Computed values

| formula | symmetry | system | theory | result | measured |
|---|---|---|---|---|---|
| Zr3MoN4 | P-6m2 | - | DFT-PBE | density of states within about 0.2 eV of the Fermi level 0.572 states/eV per atom | - |
| In | I4/mmm | under an applied pressure of 1 GPa | DFT-PBEsol | density of states within about 0.2 eV of the Fermi level 0.424 states/eV per atom; mean Fermi velocity 15.62 10⁵ m/s; elastic constant C11 59.39 GPa; elastic constant C12 42.84 GPa; elastic constant C13 47.15 GPa; elastic constant C33 54.03 GPa | In (I4/mmm) at ambient pressure: C12 = 39.5 GPa (single crystal, 293 K), C13 = 40.5 GPa (single crystal, 293 K); In (tetragonal, I4/mmm) at ambient pressure: C11 = 45.35 GPa (single crystal, 300 K, adiabatic), C33 = 44.9 GPa (single crystal) |
| KCuP | P63/mmc | - | rSCAN | density of states within about 0.2 eV of the Fermi level 0.618 states/eV per atom | - |
| TiNbRu2 | P4/mmm | - | PBE+SOC | density of states within about 0.2 eV of the Fermi level 0.754 states/eV per atom; mean Fermi velocity 3.446 10⁵ m/s | - |